compound; symmetry; theory; result
Pt2AuIn4; R-3m; r2SCAN; "imaginary dielectric function ε_2 (interband only) at 3 eV 14; imaginary dielectric function ε_2 (interband only) at 5 eV 4.8"
La2Zn3Ga5; Ibam; r2SCAN; "imaginary dielectric function ε_2 (interband only) at 0.5 eV 73; imaginary dielectric function ε_2 (interband only) at 0.75 eV 45; imaginary dielectric function ε_2 (interband only) at 1 eV 36; imaginary dielectric function ε_2 (interband only) at 1.25 eV 28; imaginary dielectric function ε_2 (interband only) at 1.5 eV 26; imaginary dielectric function ε_2 (interband only) at 2 eV 27"
Hf2Ru3Ga; P4/mmm; r2SCAN; "imaginary dielectric function ε_2 (interband only) at 3 eV 19; imaginary dielectric function ε_2 (interband only) at 5 eV 12"
MnSiB; P2_1/m; r2SCAN; "imaginary dielectric function ε_2 (interband only) at 0.5 eV 13; imaginary dielectric function ε_2 (interband only) at 0.75 eV 18; imaginary dielectric function ε_2 (interband only) at 1 eV 17; imaginary dielectric function ε_2 (interband only) at 1.25 eV 11; imaginary dielectric function ε_2 (interband only) at 1.5 eV 15; imaginary dielectric function ε_2 (interband only) at 2 eV 18"
Ru2NbSn; I4/mmm; r2SCAN; "imaginary dielectric function ε_2 (interband only) at 0.5 eV 4.9; imaginary dielectric function ε_2 (interband only) at 0.75 eV 6.2; imaginary dielectric function ε_2 (interband only) at 1 eV 9.8; imaginary dielectric function ε_2 (interband only) at 1.25 eV 11; imaginary dielectric function ε_2 (interband only) at 1.5 eV 19; imaginary dielectric function ε_2 (interband only) at 2 eV 25"
Ca2ScPd5Zn2; P4/mbm; r2SCAN; "imaginary dielectric function ε_2 (interband only) at 0.5 eV 82; imaginary dielectric function ε_2 (interband only) at 0.75 eV 57; imaginary dielectric function ε_2 (interband only) at 1 eV 41; imaginary dielectric function ε_2 (interband only) at 1.25 eV 28; imaginary dielectric function ε_2 (interband only) at 1.5 eV 16; imaginary dielectric function ε_2 (interband only) at 2 eV 10"
LuMn2Ge2; I4/mmm; r2SCAN; "imaginary dielectric function ε_2 (interband only) at 3 eV 14; imaginary dielectric function ε_2 (interband only) at 5 eV 9.4"
MgPd5Pt6; Immm; r2SCAN; "imaginary dielectric function ε_2 (interband only) at 3 eV 11; imaginary dielectric function ε_2 (interband only) at 5 eV 4.3"
inverse Heusler Fe2NiSi; -; r2SCAN; "imaginary dielectric function ε_2 (interband only) at 3 eV 14; imaginary dielectric function ε_2 (interband only) at 5 eV 7.8"
TiVCAs; P-3m1; r2SCAN; "imaginary dielectric function ε_2 (interband only) at 0.5 eV 70; imaginary dielectric function ε_2 (interband only) at 0.75 eV 57; imaginary dielectric function ε_2 (interband only) at 1 eV 41; imaginary dielectric function ε_2 (interband only) at 1.25 eV 36; imaginary dielectric function ε_2 (interband only) at 1.5 eV 31; imaginary dielectric function ε_2 (interband only) at 2 eV 19"
Ta2AuZn; P4mm; r2SCAN; "imaginary dielectric function ε_2 (interband only) at 0.5 eV 58; imaginary dielectric function ε_2 (interband only) at 0.75 eV 36; imaginary dielectric function ε_2 (interband only) at 1 eV 38; imaginary dielectric function ε_2 (interband only) at 1.25 eV 39; imaginary dielectric function ε_2 (interband only) at 1.5 eV 29; imaginary dielectric function ε_2 (interband only) at 2 eV 23"
V6Mo; R-3; r2SCAN; "imaginary dielectric function ε_2 (interband only) at 0.5 eV 89; imaginary dielectric function ε_2 (interband only) at 0.75 eV 29; imaginary dielectric function ε_2 (interband only) at 1 eV 17; imaginary dielectric function ε_2 (interband only) at 1.25 eV 17; imaginary dielectric function ε_2 (interband only) at 1.5 eV 21; imaginary dielectric function ε_2 (interband only) at 2 eV 24"
LaLuNi2Al4; Amm2; r2SCAN; "imaginary dielectric function ε_2 (interband only) at 0.5 eV 45; imaginary dielectric function ε_2 (interband only) at 0.75 eV 23; imaginary dielectric function ε_2 (interband only) at 1 eV 29; imaginary dielectric function ε_2 (interband only) at 1.25 eV 31; imaginary dielectric function ε_2 (interband only) at 1.5 eV 27; imaginary dielectric function ε_2 (interband only) at 2 eV 22"
La2Mg15In2; R-3m; r2SCAN; "imaginary dielectric function ε_2 (interband only) at 0.5 eV 84; imaginary dielectric function ε_2 (interband only) at 0.75 eV 59; imaginary dielectric function ε_2 (interband only) at 1 eV 63; imaginary dielectric function ε_2 (interband only) at 1.25 eV 56; imaginary dielectric function ε_2 (interband only) at 1.5 eV 53; imaginary dielectric function ε_2 (interband only) at 2 eV 22"
ScAg6Si2; P4/mmm; r2SCAN; "imaginary dielectric function ε_2 (interband only) at 3 eV 9.6; imaginary dielectric function ε_2 (interband only) at 5 eV 6.0"
Th2OsZn; P2_1/m; r2SCAN; "imaginary dielectric function ε_2 (interband only) at 3 eV 17; imaginary dielectric function ε_2 (interband only) at 5 eV 8.6"
Th2FeB10; Pbam; r2SCAN; "imaginary dielectric function ε_2 (interband only) at 3 eV 12; imaginary dielectric function ε_2 (interband only) at 5 eV 9.9"
YAgAu2Zn2; P-3m1; r2SCAN; "imaginary dielectric function ε_2 (interband only) at 3 eV 5.7; imaginary dielectric function ε_2 (interband only) at 5 eV 6.3"
CuZn3Al12; P4/mmm; r2SCAN; "imaginary dielectric function ε_2 (interband only) at 3 eV 9.7; imaginary dielectric function ε_2 (interband only) at 5 eV 2.1"
Pd2CuP; Pnma; r2SCAN; "imaginary dielectric function ε_2 (interband only) at 0.5 eV 76; imaginary dielectric function ε_2 (interband only) at 0.75 eV 45; imaginary dielectric function ε_2 (interband only) at 1 eV 27; imaginary dielectric function ε_2 (interband only) at 1.25 eV 26; imaginary dielectric function ε_2 (interband only) at 1.5 eV 22; imaginary dielectric function ε_2 (interband only) at 2 eV 14"
CaPtBi; F-43m; r2SCAN+rVV10; "imaginary dielectric function ε_2 (interband only) at 3 eV 16; imaginary dielectric function ε_2 (interband only) at 5 eV 10"
PtTe5; Cmmm; r2SCAN+rVV10; "imaginary dielectric function ε_2 (interband only) at 3 eV 8.7; imaginary dielectric function ε_2 (interband only) at 5 eV 5.3"
SrYPt2; P4/mmm; r2SCAN; "imaginary dielectric function ε_2 (interband only) at 3 eV 8.7; imaginary dielectric function ε_2 (interband only) at 5 eV 6.6"
Zr3NbC4; Cmmm; r2SCAN; "imaginary dielectric function ε_2 (interband only) at 3 eV 14; imaginary dielectric function ε_2 (interband only) at 5 eV 11"